DFT results

1. CdAlF<sub>5</sub> [Immm, orthorhombic]: TM conventional cell volume 183.8 Å³, number of formula units Z 2
2. MoTiGaC [P-3m1, trigonal]: r2SCAN+rVV10 conventional cell volume 106.2 Å³, number of formula units Z 2
3. Cd3S2Te [P63mc]: DFT (PBEsol) conventional cell volume (Z = 2) 332.8 Å³
4. MnNi<sub>5</sub>Al [P4/mmm, tetragonal]: SevenNet-l3i5 (machine-learned potential) (remark: not the ground state) conventional cell volume (7 atoms) 83.78 Å³
5. Na<sub>2</sub>F [P-3m1, trigonal]: DFT (PBEsol) conventional cell volume (Z = 1) 58.46 Å³
6. Co2TeSe3 [Pc]: r2SCAN meta-GGA conventional cell volume (12 atoms) 223.7 Å³
7. V<sub>2</sub>AlB<sub>2</sub> [P-6m2, hexagonal]: DFT (PBE) conventional cell volume 54.15 Å³, number of formula units Z 1, volume per atom 10.83 Å³
8. CsFe2O3(OH) [P21]: DFT (PBE) conventional cell volume 290.1 Å³, number of formula units Z 2
9. InAgZr<sub>2</sub>O<sub>6</sub> [I-42m, tetragonal]: MACE-MPA-0 (machine-learned potential) conventional cell volume (Z = 2) 270.0 Å³
10. OsHBr<sub>6</sub> [C2/m, monoclinic]: HSE06+D3 conventional cell volume 479.0 Å³, number of atoms in the cell 16, volume per atom 29.94 Å³
11. NiAl<sub>2</sub> [P-3m1, trigonal]: DFT (PBEsol) conventional cell volume (3 atoms) 40.44 Å³, volume per atom 13.48 Å³
12. Cu<sub>2</sub>HgSn<sub>2</sub>O<sub>4</sub> [P2<sub>1</sub>/c, monoclinic]: r2SCAN+rVV10 conventional cell volume 947.5 Å³, number of atoms in the cell 72
13. Nb<sub>2</sub>GaN [P6<sub>3</sub>/mmc, hexagonal]: r2SCAN meta-GGA conventional cell volume (8 atoms) 110.6 Å³
14. Ag2ZnSiTe4 [I-42m]: HSE06 hybrid DFT conventional cell volume 483.1 Å³, number of atoms in the cell 16, volume per atom 30.19 Å³
15. Y<sub>3</sub>InN<sub>2</sub> [P6<sub>3</sub>/mmc, hexagonal]: r2SCAN meta-GGA conventional cell volume (Z = 2) 227.4 Å³
16. TaCr<sub>2</sub>C<sub>2</sub>N [Amm2, orthorhombic]: MACE-MPA-0 (machine-learned potential) conventional cell volume 110.9 Å³, number of formula units Z 2, volume per atom 9.241 Å³
17. ZrNb7 [R-3m]: r2SCAN meta-GGA conventional cell volume (hexagonal axes) 890.4 Å³, number of formula units Z 6
18. AlIn<sub>5</sub>N<sub>6</sub> [P31m, trigonal]: MACE-MPA-0 (machine-learned potential) conventional cell volume 180.7 Å³, number of formula units Z 1
19. Fe<sub>3</sub>PtPd<sub>4</sub> [P4/mmm, tetragonal]: EAM (force field) conventional cell volume (8 atoms) 108.5 Å³
20. Fe5GaAl2 [P4/mmm]: DFT (PBEsol) conventional cell volume (16 atoms) 179.3 Å³
21. CuAl<sub>3</sub> [C2/m, monoclinic]: EAM (force field) conventional cell volume 112.4 Å³, number of formula units Z 2, volume per atom 14.05 Å³
22. Ru2GeSi [P21]: r2SCAN meta-GGA conventional cell volume (16 atoms) 218.6 Å³
23. Ta<sub>3</sub>AsP<sub>2</sub> [P-6m2, hexagonal]: r2SCAN meta-GGA conventional cell volume (Z = 1) 97.75 Å³
24. ordered Ta<sub>1.5</sub>Nb<sub>0.5</sub>Mo [P4/mmm, tetragonal]: r2SCAN+rVV10 conventional cell volume 101.8 Å³, number of atoms in the cell 6, volume per atom 16.96 Å³
25. pyrite FeS<sub>2</sub>: DFT (PBEsol) conventional cell volume 151.3 Å³, number of atoms in the cell 12, volume per atom 12.61 Å³
26. Zr<sub>5</sub>Sb<sub>3</sub>P [P6<sub>3</sub>/mcm, hexagonal]: r2SCAN meta-GGA conventional cell volume (Z = 2) 378.0 Å³
27. SrMgIn<sub>2</sub>Zn<sub>2</sub> [P-3m1, trigonal]: AM05 conventional cell volume (Z = 1) 138.9 Å³
28. Co3Si [Pm-3m]: DFT (PBEsol) conventional cell volume 40.59 Å³, number of formula units Z 1
29. TiW<sub>2</sub>N<sub>4</sub> [Pmma, orthorhombic]: r2SCAN meta-GGA conventional cell volume 146.2 Å³, number of atoms in the cell 14
30. Cu<sub>2</sub>Sb<sub>2</sub>Se<sub>5</sub> [C2/m, monoclinic]: rVV10 conventional cell volume (18 atoms) 465.5 Å³
31. SrSnO<sub>3</sub> [R-3c, rhombohedral]: HSE06 hybrid DFT conventional cell volume (hexagonal axes, 30 atoms) 396.1 Å³, volume per atom 13.20 Å³
32. PdIn [P6/mmm, hexagonal]: r2SCAN+rVV10 conventional cell volume (6 atoms) 120.2 Å³